We ran Boltzmann equation in r2SCAN+U on KBaCd2V3O11 [P21/c] and found that its share of the lattice thermal conductivity that is tunnelling between modes at 300 K by the Boltzmann equation in r2SCAN+U is 53.40 % and its mean width of the phonons, as a share of their frequency, at 300 K by the Boltzmann equation in r2SCAN+U is 4.89 %.